{"compound": "I-42d CdGeAs₂ (100) on top of C2/m Al₂O₃ (100)", "method": "r²SCAN+rVV10", "W_sep [J/m²]": 0.35, "closest atomic contact across the interface [angstrom]": 2.18, "interface dipole [eV]": 0.56}
{"compound": "P6₃/mmc V₂AlC (0001) on top of Pm-3n Nb₃Te (111)", "method": "r²SCAN+rVV10", "W_sep [J/m²]": 4.29, "closest atomic contact across the interface [angstrom]": 2.59, "V_CPD [eV]": 1.37}
{"compound": "I-42d CuAlS2(101) on P63/mmc BN(0001)", "method": "r²SCAN+rVV10", "W_sep [J/m²]": 0.25, "closest atomic contact across the interface [angstrom]": 3.16, "interface dipole [eV]": 0.25}
{"compound": "I4/mmm NbGa₃ (112) on top of Fm-3m SrO (100)", "method": "r²SCAN+rVV10", "remark": "this method failed a lab check: work of separation", "W_sep [J/m²]": 0.916}
{"compound": "P-3m1 Er₂O₂Se (01-11) on top of P2₁/m ZrS₃ (001)", "method": "r²SCAN+rVV10", "W_sep [J/m²]": 0.36, "closest atomic contact across the interface [angstrom]": 3.05, "interface dipole [eV]": 0.10}
{"compound": "P4/mmm MnPt (001) on top of Cmcm ZrSi₂ (010), lattice match 3", "method": "r²SCAN+rVV10", "W_sep [J/m²]": 3.34, "closest atomic contact across the interface [angstrom]": 2.44, "V_CPD [eV]": -1.12}
{"compound": "P4₂/nmc HfO₂ (001) on top of P-4m2 AlGaAs₂ (001) [zincblende (100)]", "method": "r²SCAN+rVV10", "W_sep [J/m²]": 0.518, "closest atomic contact across the interface [angstrom]": 1.96, "interface dipole [eV]": -0.520}
{"compound": "Fm-3m Pt (100) on top of Pnnm PtGe₂ (101)", "method": "r²SCAN+rVV10", "W_sep [J/m²]": 3.68, "closest atomic contact across the interface [angstrom]": 2.37}
{"compound": "Fm-3m CaS (100) on top of C2/m PaOBr₃ (10-1)", "method": "r²SCAN+rVV10", "W_sep [J/m²]": 0.15, "closest atomic contact across the interface [angstrom]": 3.15, "interface dipole [eV]": -0.49}
{"compound": "CuPd (110) in contact with Zr-ended aluminium diboride-type ZrB₂ (0001)", "method": "r²SCAN+rVV10", "W_sep [J/m²]": 4.61, "min(W_sep, 2γ_metal) [J/m²]": 3.90, "θc [deg]": 0, "separation between the metal and substrate slabs [angstrom]": 2.34}
{"compound": "P6₃/mcm Sc₅Si₃ (0001) on top of P-3m1 La₂O₃ (0001)", "method": "r²SCAN+rVV10", "remark": "this method failed a lab check: work of separation", "W_sep [J/m²]": 1.50}
{"compound": "P6₃/mcm Hf₅Si₃ (10-10) on top of I4₁/amd YSi₂ (001)", "method": "r²SCAN+rVV10", "W_sep [J/m²]": 3.56, "closest atomic contact across the interface [angstrom]": 2.28, "V_CPD [eV]": -0.56}
{"compound": "Fm-3m Pd (100) on top of Pnma CaSnO₃ (010)", "method": "r²SCAN+rVV10", "remark": "this method failed a lab check: work of separation", "W_sep [J/m²]": 1.95}
{"compound": "Pnma LaYO₃ (100) on top of Pmc2₁ ScAlN₂ (010) [wurtzite (10-10)]", "method": "r²SCAN+rVV10", "W_sep [J/m²]": 2.01, "closest atomic contact across the interface [angstrom]": 1.99, "interface dipole [eV]": 0.60}
{"compound": "Cu (111) in contact with antifluorite-type Li₂O (110)", "method": "r²SCAN+rVV10", "remark": "this method failed a lab check: a work of adhesion's change between two substrates", "W_sep [J/m²]": 1.11, "min(W_sep, 2γ_metal) [J/m²]": 1.11, "θc [deg]": 114}
{"compound": "F-43m ZnTe (111)A on top of R-3m Bi₂GeTe₄ (0001), lattice match 2", "method": "r²SCAN+rVV10", "W_sep [J/m²]": 0.358, "closest atomic contact across the interface [angstrom]": 2.96, "interface dipole [eV]": 0.351}
{"compound": "Cmm2 V2MoO8(010) on P42/nmc HfO2(101)", "method": "r²SCAN+rVV10", "W_sep [J/m²]": 1.57, "closest atomic contact across the interface [angstrom]": 1.83, "interface dipole [eV]": 0.607}
{"compound": "Fm-3m NbN (100) on top of Pnma YF₃ (010)", "method": "r²SCAN+rVV10", "remark": "this method failed a lab check: work of separation", "W_sep [J/m²]": 0.53}
{"compound": "P4/nmm BiOF (001) on top of Pnma Sr₂Sn (100)", "method": "r²SCAN+rVV10", "W_sep [J/m²]": 0.66, "closest atomic contact across the interface [angstrom]": 2.43}
{"compound": "Y (0001) in contact with aluminium diboride-type YB₂ (10−11)", "method": "r²SCAN+rVV10", "W_sep [J/m²]": 2.60, "min(W_sep, 2γ_metal) [J/m²]": 2.42, "θc [deg]": 0, "separation between the metal and substrate slabs [angstrom]": 2.25}
{"compound": "R-3 ZnPdF₆ (01-12) on top of Pnma YScO₃ (110)", "method": "r²SCAN+rVV10", "W_sep [J/m²]": 1.70, "closest atomic contact across the interface [angstrom]": 1.95, "interface dipole [eV]": 2.95}
{"compound": "Bi (0001) in contact with rhombohedral trifluoride-type AlF₃ (11−20)", "method": "r²SCAN+rVV10", "remark": "this method failed a lab check: a work of adhesion's change between two substrates", "W_sep [J/m²]": 0.23, "min(W_sep, 2γ_metal) [J/m²]": 0.23, "θc [deg]": 105}
{"compound": "Fm-3m AcH₂ (111) on top of Cmc2₁ Si₂N₂O (110)", "method": "r²SCAN+rVV10", "remark": "this method failed a lab check: work of separation", "W_sep [J/m²]": 2.16}
{"compound": "Pnma ScAlO₃ (100) on top of P2₁3 RuSi (100)", "method": "r²SCAN+rVV10", "W_sep [J/m²]": 1.27, "closest atomic contact across the interface [angstrom]": 1.75, "interface dipole [eV]": -0.70}
{"compound": "P-4m2 AlInP₂ (100) [zincblende (110)] on top of Fd-3m Si (110), lattice match 3", "method": "r²SCAN+rVV10", "W_sep [J/m²]": 2.75, "minimum atom–atom separation across the interface [angstrom]": 2.27, "interface dipole [eV]": -0.28}
{"compound": "P2₁/m MoTe₂ (001) on top of Cmcm ZrTe₅ (010)", "method": "r²SCAN+rVV10", "W_sep [J/m²]": 0.211, "closest atomic contact across the interface [angstrom]": 3.68, "V_CPD [eV]": 0.0845}
{"compound": "P-4m2 AlInAs2(100) [zincblende (110)] on Pn-3m Cu2O(110)", "method": "r²SCAN+rVV10", "W_sep [J/m²]": 1.66, "closest atomic contact across the interface [angstrom]": 1.75, "interface dipole [eV]": 0.65}
{"compound": "I4₁/amd YSi₂ (001) on top of Fm-3m CaF₂ (110), lattice match 2", "method": "r²SCAN+rVV10", "remark": "this method failed a lab check: work of separation", "W_sep [J/m²]": 0.458}
{"compound": "Pnma Ni₃B (010) on top of P6₃/mmc LiNbO₂ (0001)", "method": "r²SCAN+rVV10", "remark": "this method failed a lab check: work of separation", "W_sep [J/m²]": 1.66}
{"compound": "Pm-3m ZrRu (100) on top of Ia-3 Lu₂O₃ (100)", "method": "r²SCAN+rVV10", "remark": "this method failed a lab check: work of separation", "W_sep [J/m²]": 1.89}
{"compound": "Fm-3m Cs₂TeCl₆ (110) on top of P-4m2 InGaAs₂ (100) [zincblende (110)]", "method": "r²SCAN+rVV10", "W_sep [J/m²]": 0.55, "closest atomic contact across the interface [angstrom]": 2.26, "interface dipole [eV]": -0.82}
{"compound": "Pnma PbCl₂ (001) on top of P6₃mc CdSe (11-20), lattice match 3", "method": "r²SCAN+rVV10", "W_sep [J/m²]": 0.274, "closest atomic contact across the interface [angstrom]": 2.71, "interface dipole [eV]": -0.0346}